Computed values

Formula & Symmetry & Method & Volume [Å³/atom] \\
\hline
ordered Au₂PbAsP₀.₅Sb₀.₅ & #8 & PBE & 26 \\
Mn₂La₂O₃Se₂ & #139 & r2SCAN & 18 \\